DFT results

MnPd6Bi [P4/mmm] was studied in DFT (r2SCAN), where its rigidity modulus equals 45.3 GPa, its Young's modulus equals 124 GPa, its Poisson's ratio (μ) equals 0.36, its theoretical density equals 11.7 g/cm3, its bulk modulus of elasticity equals 152 GPa and its universal elastic anisotropy index equals 0.85.

Within r2SCAN+SOC, negative charge carriers (e⁻) in AgCuHgGeS4 [I-4] (remark: The undoped crystal's own electrons and holes change the coefficient by 10 μV/K or more up to 10¹⁸ per cm³ at 600 K and up to 10¹⁹ at 900 K, and the second set's often at heavier doping and lower temperature too. Those values hang on the gap, and on giving electrons and holes the same relaxation time. r2SCAN usually makes a gap too narrow. HSE06 gives these bands a gap of 1.03 eV) is found to have a Seebeck coefficient at 900 K and a carrier concentration of 1e+18 cm⁻³ of -122 μV/K, a Seebeck coefficient at 900 K and a carrier concentration of 1e+19 cm⁻³ of -143 μV/K and a Seebeck coefficient at 900 K and a carrier concentration of 1e+20 cm⁻³ of -98 μV/K.

Within r2SCAN+rVV10, ZrGeTeSe3 [Cmc21] is found to have a rigidity modulus of 17.4 GPa, a Young's modulus of 43.1 GPa, a Poisson's ratio (μ) of 0.24, a theoretical density of 5.42 g/cm3, a bulk modulus of elasticity of 22.8 GPa and a universal elastic anisotropy index of 1.9.

Within DFT (r2SCAN), BaSr3Cl4F4 [I4mm] is found to have a CBM effective mass of 0.53 mₑ.